Na2PtSe2 (space group Cmc21), Br on Se's site, site 4a at 0 0.22 0.5 by r2SCAN with HSE06 band edges → PL FWHM (300 K, hole capture, initial charge 0) 0.40 eV
NiRh3 (space group Pmmm) by r2SCAN meta-GGA → asymptotic Curie temperature 241 K